{"compound": "tetragonal BaCa2Ga", "space_group": "P4/mmm", "method": "r2SCAN", "plasma frequency [eV]": 3.34, "rms Fermi velocity [×10⁵ m/s]": 4.87, "resistivity times mean free path [×10⁻¹⁶ Ω m²]": 24.3, "lowest plasma frequency [eV]": 0.77, "highest plasma frequency [eV]": 4.06, "resistivity times mean free path along best axis [×10⁻¹⁶ Ω m²]": 16.7}
{"compound": "BaCaMgIn", "space_group": "F-43m", "method": "r2SCAN", "plasma frequency [eV]": 3.86, "rms Fermi velocity [×10⁵ m/s]": 5.13, "resistivity times mean free path [×10⁻¹⁶ Ω m²]": 18.1}
{"compound": "tetragonal BaAuAlGe2", "space_group": "I4mm", "method": "r2SCAN", "plasma frequency [eV]": 5.39, "rms Fermi velocity [×10⁵ m/s]": 9.25, "resistivity times mean free path [×10⁻¹⁶ Ω m²]": 16.4, "lowest plasma frequency [eV]": 4.20, "highest plasma frequency [eV]": 5.90, "resistivity times mean free path along best axis [×10⁻¹⁶ Ω m²]": 14.2}
{"compound": "orthorhombic ScTi2Pt2In3", "space_group": "Amm2", "method": "r2SCAN", "plasma frequency [eV]": 3.28, "rms Fermi velocity [×10⁵ m/s]": 4.16, "resistivity times mean free path [×10⁻¹⁶ Ω m²]": 21.2, "lowest plasma frequency [eV]": 2.03, "highest plasma frequency [eV]": 4.88, "resistivity times mean free path along best axis [×10⁻¹⁶ Ω m²]": 11.0}
{"compound": "orthorhombic Pt5Cu7", "space_group": "C222", "method": "r2SCAN", "plasma frequency [eV]": 4.58, "rms Fermi velocity [×10⁵ m/s]": 5.79, "resistivity times mean free path [×10⁻¹⁶ Ω m²]": 14.6, "lowest plasma frequency [eV]": 3.62, "highest plasma frequency [eV]": 5.91, "resistivity times mean free path along best axis [×10⁻¹⁶ Ω m²]": 9.22}
{"compound": "rhombohedral Ag2Al3", "space_group": "R-3m", "method": "r2SCAN", "plasma frequency [eV]": 6.69, "rms Fermi velocity [×10⁵ m/s]": 9.93, "resistivity times mean free path [×10⁻¹⁶ Ω m²]": 11.9, "lowest plasma frequency [eV]": 5.26, "highest plasma frequency [eV]": 7.30, "resistivity times mean free path along best axis [×10⁻¹⁶ Ω m²]": 10.3}
{"compound": "orthorhombic SrMg2Ag3", "space_group": "Cmcm", "method": "r2SCAN", "plasma frequency [eV]": 4.42, "rms Fermi velocity [×10⁵ m/s]": 6.45, "resistivity times mean free path [×10⁻¹⁶ Ω m²]": 17.5, "lowest plasma frequency [eV]": 3.83, "highest plasma frequency [eV]": 4.83, "resistivity times mean free path along best axis [×10⁻¹⁶ Ω m²]": 15.6}
{"compound": "SnGeTe3", "space_group": "P-31m", "method": "r²SCAN+rVV10", "plasma frequency [eV]": 2.52, "rms Fermi velocity [×10⁵ m/s]": 4.02, "resistivity times mean free path [×10⁻¹⁶ Ω m²]": 37.4, "lowest plasma frequency [eV]": 2.48, "highest plasma frequency [eV]": 2.54, "resistivity times mean free path along best axis [×10⁻¹⁶ Ω m²]": 33.5}
{"compound": "orthorhombic Au2PbP2", "space_group": "Cmcm", "method": "r2SCAN", "plasma frequency [eV]": 5.04, "rms Fermi velocity [×10⁵ m/s]": 7.75, "resistivity times mean free path [×10⁻¹⁶ Ω m²]": 15.9, "lowest plasma frequency [eV]": 4.75, "highest plasma frequency [eV]": 5.35, "resistivity times mean free path along best axis [×10⁻¹⁶ Ω m²]": 13.2}
{"compound": "LaCeRu2Sn2", "space_group": "Cm", "method": "r2SCAN", "plasma frequency [eV]": 2.24, "rms Fermi velocity [×10⁵ m/s]": 3.12, "resistivity times mean free path [×10⁻¹⁶ Ω m²]": 32.1, "lowest plasma frequency [eV]": 1.37, "highest plasma frequency [eV]": 2.57, "resistivity times mean free path along best axis [×10⁻¹⁶ Ω m²]": 24.6}
{"compound": "monoclinic Nb4CTe5", "space_group": "C2/m", "method": "r2SCAN", "plasma frequency [eV]": 2.27, "rms Fermi velocity [×10⁵ m/s]": 3.91, "resistivity times mean free path [×10⁻¹⁶ Ω m²]": 40.7, "lowest plasma frequency [eV]": 1.75, "highest plasma frequency [eV]": 2.83, "resistivity times mean free path along best axis [×10⁻¹⁶ Ω m²]": 29.8}
{"compound": "monoclinic Ba2Hg3Pd7O14", "space_group": "C2/m", "method": "r2SCAN", "plasma frequency [eV]": 1.09, "rms Fermi velocity [×10⁵ m/s]": 2.29, "resistivity times mean free path [×10⁻¹⁶ Ω m²]": 118, "lowest plasma frequency [eV]": 0.51, "highest plasma frequency [eV]": 1.37, "resistivity times mean free path along best axis [×10⁻¹⁶ Ω m²]": 66.0}